[a learned potential, harmonic, on a structure that the potential relaxed and DFT didn't] Y7ZnIn8Te16 [R-3m], element: Zn: MLIP ratio of the top to the bottom of the first phonon gap (1 if gapless) = 1, E_ZP (ML potential) = 16.8 meV per atom, MLIP vibrational entropy S_vib at 298 K = 1565 J/(mol K), average vibrational frequency of Zn from a machine-learning potential = 48 1/cm
[PET-OMat, harmonic, on a structure that the potential relaxed and DFT didn't] AuFeS4Sr2 [#25]: MLIP ratio of the top to the bottom of the first phonon gap (1 if gapless) = 1.04, E_ZP (ML potential) = 31.1 meV per atom, MLIP vibrational entropy S_vib at 298 K = 293.6 J/(mol K)
[a learned potential, harmonic, on a structure that the potential relaxed and DFT didn't] GaMg2N4Sb [#7]: MLIP ratio of the top to the bottom of the first phonon gap (1 if gapless) = 1.16, E_ZP (ML potential) = 78.0 meV per atom, MLIP vibrational entropy S_vib at 298 K = 124.8 J/(mol K)
[a learned potential, harmonic, on a structure that the potential relaxed and DFT didn't] Al9CaSr4 [#166], element: Al: MLIP ratio of the top to the bottom of the first phonon gap (1 if gapless) = 1.1, E_ZP (ML potential) = 31.8 meV per atom, MLIP vibrational entropy S_vib at 298 K = 456 J/(mol K), average vibrational frequency of Al from a machine-learning potential = 202 1/cm, rms displacement of Al along one axis at 298 K from a machine-learned potential = 0.102 Å
[PET-OMat, harmonic, on a structure that the potential relaxed and DFT didn't] AgCrIr2 [#123]: MLIP ratio of the top to the bottom of the first phonon gap (1 if gapless) = 1, E_ZP (ML potential) = 26.6 meV per atom, MLIP vibrational entropy S_vib at 298 K = 145.6 J/(mol K)
[PET-MAD, harmonic, on a structure that the potential relaxed and DFT didn't] SbSe4Y [#31]: MLIP ratio of the top to the bottom of the first phonon gap (1 if gapless) = 1.05, E_ZP (ML potential) = 23.1 meV per atom, MLIP vibrational entropy S_vib at 298 K = 250.8 J/(mol K)
[a learned potential, harmonic, on a structure that the potential relaxed and DFT didn't] KN2P [#122]: MLIP ratio of the top to the bottom of the first phonon gap (1 if gapless) = 1.35, E_ZP (ML potential) = 91.3 meV per atom, MLIP vibrational entropy S_vib at 298 K = 64.4 J/(mol K)
[a learned potential, harmonic, on a structure that the potential relaxed and DFT didn't] CuNb7S16 [#13]: MLIP ratio of the top to the bottom of the first phonon gap (1 if gapless) = 1.03, E_ZP (ML potential) = 46.1 meV per atom, MLIP vibrational entropy S_vib at 298 K = 607 J/(mol K)
[a learned potential, harmonic, on a structure that the potential relaxed and DFT didn't] Nb5PbZr2 [#123]: MLIP ratio of the top to the bottom of the first phonon gap (1 if gapless) = 1, E_ZP (ML potential) = 26.1 meV per atom, MLIP vibrational entropy S_vib at 298 K = 296.8 J/(mol K)
[PET-MAD, harmonic, on a structure that the potential relaxed and DFT didn't] InN6Ta3 [#206]: MLIP ratio of the top to the bottom of the first phonon gap (1 if gapless) = 1.06, E_ZP (ML potential) = 69.7 meV per atom, MLIP vibrational entropy S_vib at 298 K = 197 J/(mol K)
[PET-OMat, harmonic, on a structure that the potential relaxed and DFT didn't] CrFeTe5 [#58]: MLIP ratio of the top to the bottom of the first phonon gap (1 if gapless) = 1.27, E_ZP (ML potential) = 26.5 meV per atom, MLIP vibrational entropy S_vib at 298 K = 266.7 J/(mol K)
[PET-MAD, harmonic, on a structure that the potential relaxed and DFT didn't] As2S2Sr5 [#63]: MLIP ratio of the top to the bottom of the first phonon gap (1 if gapless) = 1, E_ZP (ML potential) = 24.5 meV per atom, MLIP vibrational entropy S_vib at 298 K = 351.0 J/(mol K)
[PET-MAD, harmonic, on a structure that the potential relaxed and DFT didn't] In2O5Si [#15]: MLIP ratio of the top to the bottom of the first phonon gap (1 if gapless) = 1.01, E_ZP (ML potential) = 76.5 meV per atom, MLIP vibrational entropy S_vib at 298 K = 148.0 J/(mol K)
[PET-MAD, harmonic, on a structure that the potential relaxed and DFT didn't] Bi2SeSi2 [#10]: MLIP ratio of the top to the bottom of the first phonon gap (1 if gapless) = 1, E_ZP (ML potential) = 33.9 meV per atom, MLIP vibrational entropy S_vib at 298 K = 194.5 J/(mol K)
[a learned potential, harmonic, on a structure that the potential relaxed and DFT didn't] Li2P2Sr [#139], element: Sr: MLIP ratio of the top to the bottom of the first phonon gap (1 if gapless) = 1.33, E_ZP (ML potential) = 49.1 meV per atom, MLIP vibrational entropy S_vib at 298 K = 120.5 J/(mol K), average vibrational frequency of Sr from a machine-learning potential = 114 1/cm, rms displacement of Sr along one axis at 298 K from a machine-learned potential = 0.091 Å
[PET-MAD, harmonic, on a structure that the potential relaxed and DFT didn't] In2SiTe5 [#20]: MLIP ratio of the top to the bottom of the first phonon gap (1 if gapless) = 1.11, E_ZP (ML potential) = 23.5 meV per atom, MLIP vibrational entropy S_vib at 298 K = 356.8 J/(mol K)